compound & symmetry & functional & unit cell volume (Z = 2) [Å³] \\
\hline
HfTi12Ge11O48 & Cmmm & r2SCAN meta-GGA & 1450 \\